Computed values

* CuAmSe2 [P3m1, trigonal]: r2SCAN μ_0M_s 0.73 T, Fermi-level spin polarization 100 %
* Li4Pd2TlGe [P-4m2, tetragonal]: r2SCAN 4s orbital population per Ge atom (occupied states) 1.5, germanium 4s band centre (filled states only, Fermi level at zero) -8.88 eV, 4p orbital population per Ge atom (occupied states) 3.3, germanium 4p band centre (filled states only, Fermi level at zero) -2.89 eV
* TiMnIrSn [F-43m]: r2SCAN mean atomic volume 15.9 Å³/atom
* NS2O [P-1], at 4 GPa: rVV10 lowest optical phonon frequency at Γ (imaginary shown as negative) 44.84 cm^-1
* AgCNH2S2 [I-42d, tetragonal]: r2SCAN (remark: without LO-TO splitting) maximum zone-center phonon frequency (no LO-TO splitting) 3448 cm^-1
* calcium ferrite (CaFe2O4): r2SCAN+U m_e* along b 0.91 m0, electron effective mass along the a axis 23 m0
* Y2CoInC [P4/mmm, tetragonal]: r2SCAN DOS(E_F) 0.51 per eV per atom
* Y2Ag3Si [Fmmm, orthorhombic]: r2SCAN lightness (L*) 78, CIE 1976 a* coordinate -2, yellowness (b*) 16, metric chroma C*_ab 16
* CoRhZnB [P21]: HSE06 calculated band gap 0.00 eV
* GaAl3Te6(10-1) [P1, triclinic]: r2SCAN+rVV10 E_surf 0.48 J/m^2
* ScRhPtAu [Pmmm, orthorhombic]: r2SCAN lightness (L*) 82, CIE 1976 a* coordinate -3, yellowness (b*) -1, metric chroma C*_ab 3
* Cu5Sn2S7 [C2, monoclinic]: r2SCAN DOS(E_F) 0.37 per eV per atom
* Ca2VO3(AsO4) [Cm]: r2SCAN largest linear electro-optic coefficient 4.75 pm/V, largest EO figure of merit n³r 27.9 pm/V, max. EO figure of merit n³r/ε_r (ε_r parallel to the field) 2.96 pm/V
* K4OsO4 [I4/m, tetragonal]: HSE06 max. abs. magnetic moment per Os atom (within atomic spheres) 0.85 Bohr magnetons, max. abs. magnetic moment per O atom (within atomic spheres) 0.14 Bohr magnetons
* ScBr2I [C2/m, monoclinic]: HSE06+D3 K_0 11 GPa
* Ga3PBiSb [P3m1, trigonal]: PBEsol+D3(BJ) mean atomic volume 25.9 Å³/atom